With rVV10, we obtain for a neutral Sb vacancy (site 1 of 4) in Ge2Sb4STe7 (Pm) (28-atom cell, from the pure elements) (remark: doubtful: the cells may differ in a second way, such as a distortion that only some of them made, so their differences needn't come from the stated change) a defect formation enthalpy ΔHf of 1.29 eV.
Calculations on a-Zn-Sn-O (cation ratio Zn:Sn = 56:44) with r2SCAN (remark: a learned potential made the glass) yield a DC dielectric constant of 14.119.
Calculations on ScInTe3 (R3m) with HSE06 yield a calculated direct gap Eg^dir of 1.35 eV and a calculated band gap including spin-orbit coupling of 0.74 eV.
With r²SCAN+U, we obtain for Ca2MnO6Zr (No. 14) an rms displacement u_rms of Ca along [100] at T = 298 K of 0.080 Å, a root-mean-square displacement of calcium atoms along b at 298 K of 0.080 Å, a u_rms of Ca along c at 298 K of 0.082 Å, an rms displacement u_rms of Mn along [100] at T = 298 K of 0.051 Å, a root-mean-square displacement of manganese atoms along b at 298 K of 0.051 Å and a u_rms of Mn along c at 298 K of 0.051 Å.